Computed values

- TaTi3Si4 (space group Pmmm, no. 47): DFT-PBEsol unit cell volume (8 atoms) 116.3 Å³, volume per atom 14.53 Å³